When an As-on-Ge substitution in Rb$_{3}$AuGe$_{4}$ (space group Pmmn) (crystallographic site 4f, (x, y, z) = (0.55, 0.25, 0.56)) is calculated with DD-RSH-CAM (remark: further charges may be stable), the (1+/0) charge transition level above the VBM is 1.46 eV and the donor ionization energy (1+/0) is 0.06 eV.
When HoRhGe (space group Pnma) is calculated with r2SCAN meta-GGA, the EFG V$_{zz}$ (Rh) is 5.23 ×10²¹ V/m², the Rh-site field-gradient asymmetry parameter is 0.46, the EFG V$_{zz}$ (Ge) is 3.67 ×10²¹ V/m², the Ge-site field-gradient asymmetry parameter is 0.47, the Ge quadrupolar coupling magnitude is 17.4 MHz and the highest nuclear quadrupole resonance frequency of germanium is 2.85 MHz.
We ran rVV10 on C$_{2}$H$_{6}$Hg (space group P2$_{1}$/c) (P = 1.5 GPa) and found that its average volume per atom is 9.6 Å³/atom.
When tetragonal calcium wolframate is calculated with r2SCAN meta-GGA, the fixed-lattice dE_CBM/dT at 300 K is -0.54 meV/K, the ZPR_c at fixed lattice constants is -385 meV and the conduction band edge shift at 300 K (fixed lattice) is -467 meV.